We ran GGA-PBEsol on CrSrS2 [P4/nmm] (on the lattice of BaCrS2) and found that its calculated band gap Eg is 0.0 eV.